When KScH$_{2}$As$_{2}$O$_{8}$ (No. 15) is calculated with r2SCAN, the rms displacement at 298 K (K, a) is 0.177 Å, the rms displacement at 298 K (K, b) is 0.179 Å, the rms displacement at 298 K (K, c) is 0.130 Å, the rms displacement at 298 K (Sc, a) is 0.091 Å, the rms displacement at 298 K (Sc, b) is 0.080 Å and the rms displacement at 298 K (Sc, c) is 0.085 Å. When LaGaTeO$_{6}$ (No. 163) is calculated with r2SCAN, the rms displacement at 298 K (O, c) is 0.089 Å and the rms displacement at 298 K (O, perpendicular to c) is 0.085 Å.